Calculated properties

r²SCAN+rVV10 predicts that CsPd10Sn2Te4 (P4/mmm, no. 123) has a Wulff-averaged surface energy of 0.50 J/m2, a largest {hkl} Wulff area fraction of 55 %, a flatness of the crystal's equilibrium form of 3.05, an elongation of the Wulff polyhedron of 1, a Wulff shape sphericity Ψ of 0.77 and a nanoparticle formation energy (size 5 nm) of -0.414 eV/atom.
r²SCAN+U gives BaCu2O4 (P4/mnc, no. 128) a Wulff-averaged surface energy of 0.54 J/m2, a largest {hkl} Wulff area fraction of 84 %, a flatness of the crystal's equilibrium form of 1, an elongation of the Wulff polyhedron of 3.19, a Wulff shape sphericity Ψ of 0.74 and a nanoparticle formation energy (size 5 nm) of -1.284 eV/atom.
r2SCAN gives KW7Si6N18 (C2/m, no. 12) a Wulff-averaged surface energy of 0.39 J/m2, a largest {hkl} Wulff area fraction of 88 %, a flatness of the crystal's equilibrium form of 13.69, an elongation of the Wulff polyhedron of 1.05 and a Wulff shape sphericity Ψ of 0.36.
r2SCAN gives Ta3NbPbB4 (Immm) a Wulff-averaged surface energy of 0.27 J/m2, a largest {hkl} Wulff area fraction of 93 %, an elongation of the Wulff polyhedron of 1.04 and a Wulff shape sphericity Ψ of 0.26.
r2SCAN gives KCaNi4P4 (P4/mmm, no. 123) a Wulff-averaged surface energy of 0.68 J/m2, a largest {hkl} Wulff area fraction of 33 %, a flatness of the crystal's equilibrium form of 2.07, an elongation of the Wulff polyhedron of 1, a Wulff shape sphericity Ψ of 0.87 and a nanoparticle formation energy (size 5 nm) of -0.621 eV/atom.
r2SCAN predicts that Zr3PbB5 (P-6m2) has a Wulff-averaged surface energy of 0.64 J/m2, a largest {hkl} Wulff area fraction of 82 % and an elongation of the Wulff polyhedron of 1.
PBEsol gives La (Fm-3m) a Wulff-averaged surface energy of 0.76 J/m2, a largest {hkl} Wulff area fraction of 53 %, a flatness of the crystal's equilibrium form of 1, an elongation of the Wulff polyhedron of 1, a Wulff shape sphericity Ψ of 0.93 and a nanoparticle formation energy (size 5 nm) of 0.269 eV/atom.
r2SCAN gives Sr6Pb2O (Fm-3m, no. 225) (remark: with most of the surface rearranged) a Wulff-averaged surface energy of 0.52 J/m2, a largest {hkl} Wulff area fraction of 92 %, a flatness of the crystal's equilibrium form of 1, an elongation of the Wulff polyhedron of 1, a Wulff shape sphericity Ψ of 0.94 and a nanoparticle formation energy (size 5 nm) of -0.959 eV/atom.